Formula, Space group, Theory, Reflectivity at 450 nm [%], Reflectivity at 550 nm [%], Reflectivity at 633 nm [%], Reflectivity at 650 nm [%]
Ca2PtAu, "Amm2, orthorhombic", r²SCAN, 46, 51, 46, 45
YPt2GaGe, "P4/nmm, tetragonal", r²SCAN, 37, 44, 54, 57
In2SnSbTe4, "P2/m, monoclinic", r2SCAN+rVV10, 68, 68, 69, 67
Pd12Cu3Ga, "P4/mmm, tetragonal", r²SCAN, 62, 66, 69, 69
Sc3CO2, "Immm, orthorhombic", r²SCAN, 21, 17, 5, 5
Sr2CaLaSe4, P2/m, r2SCAN+rVV10, 14, 10, 7, 7
CrIr, Cmmm, r²SCAN, 64, 57, 57, 57
Ba4Zn, "Pm-3m, cubic", r²SCAN, 47, 58, 54, 55
SrAu11Ga, "C2/m, monoclinic", r²SCAN, 49, 64, 72, 72
SrCaZnIn, "F-43m, cubic", r²SCAN, 64, 58, 54, 55
IrPt3Sb8, R-3, r²SCAN, 57, 56, 53, 53
Sc2GeTe, R3m, r²SCAN, 44, 41, 39, 39
AgCuIn2Se4, I-42m, r2SCAN+rVV10, 24, 24, 27, 28
Y2Pt3GaGe4, "P-4m2, tetragonal", r²SCAN, 50, 49, 50, 50
Sr5In6, P-6m2, r²SCAN, 49, 57, 58, 58
Sr2RuGa3, "P63/mmc, hexagonal", r²SCAN, 50, 54, 56, 56
CaNiRuAs2, "I-4m2, tetragonal", r²SCAN, 41, 48, 51, 51
Lu4Rh7Ge6, "Im-3m, cubic", r²SCAN, 46, 57, 56, 56
LaMg11Cu, C2/m, r²SCAN, 72, 75, 78, 78
Zr3AlB4, "Pmmm, orthorhombic", r²SCAN, 49, 49, 49, 49
CaLa5Ir4, "C2/m, monoclinic", r²SCAN, 49, 48, 46, 46
NiPd2Sb6, "P-31m, trigonal", r²SCAN, 63, 64, 66, 66
ZrVMo14, "Cmmm, orthorhombic", r²SCAN, 59, 60, 61, 62
SrTiIr, P4/nmm, r²SCAN, 42, 38, 49, 49